We ran r2SCAN on Zn3MnSr2Ge4 [P-4m2] and found that its net magnetic moment is 0.00 μB per formula unit.
When CuCo [R-3m] is calculated with PBE (remark: other calculations of this phase find no net moment), the magnetic moment is 1.56 μB per formula unit.